orthorhombic CsNdCdTe$_{3}$ (Cmcm, no. 63), T/K = 300; r2SCAN+rVV10; κ$_{ph}$: 0.91 W/m-K; isotope-pure lattice thermal conductivity (LTC): 0.92 W/m-K; κ$_{ph}$ with boundary scattering for 100 nm grains: 0.74 W/m-K; lattice contribution to the thermal diffusivity: 0.86 mm²/s; constant-volume heat capacity: 1.06 MJ/(m³ K); heat-capacity-weighted relative anharmonic linewidth (% of phonon frequency): 2.5
orthorhombic ZrRu$_{6}$Al$_{5}$ (Immm, no. 71); r2SCAN; bulk resistivity times mean free path along the axis where the product is largest: 12.5 ×10⁻¹⁶ Ω m²
monoclinic Sr$_{2}$AlGeAs (P2$_{1}$/m, no. 11); r2SCAN+rVV10 (remark: without LO-TO splitting); top zone-centre optical mode: 405 1/cm
CaIrO3 (Cmcm); r2SCAN; partial DOS of Ca 3d states at E$_{F}$ per eV and Ca atom: 0.013; partial DOS of Ir 5d states at E$_{F}$ per eV and Ir atom: 0.70; partial DOS of O 2p states at E$_{F}$ per eV and O atom: 0.15